First-principles data

* Hf3TiZr4N2 (space group Fmmm): GGA-PBEsol unit cell volume 699.4 Å³, number of formula units Z 4, volume per atom 17.49 Å³
* Th2PoTe (space group P4/mmm): r²SCAN volume of the conventional unit cell 119.4 Å³, number of atoms in the cell 4
* CaSn2(OH)6 (space group R-3): r²SCAN unit cell volume (hexagonal axes) 579.6 Å³, number of formula units Z 3, volume per atom 12.88 Å³
* RbSrNb2O6 (space group P4/mmm): r²SCAN+rVV10 cell volume V 130.5 Å³, number of atoms in the cell 10, volume per atom 13.05 Å³
* Sr2AgO2I2 (space group I4/mmm): r²SCAN+rVV10 cell volume V 341.9 Å³, number of atoms in the cell 14, volume per atom 24.42 Å³
* HfSi7C8 (space group P3m1): LDA conventional cell volume 172.6 Å³, number of formula units Z 1
* NaSr2O6Cl (space group Fm-3m): GGA-PBEsol cell volume V (Z = 4) 461.6 Å³
* ZnMnTe2 (space group C2/m): MACE-MPA-0 (machine-learned potential) unit cell volume (Z = 2) 193.9 Å³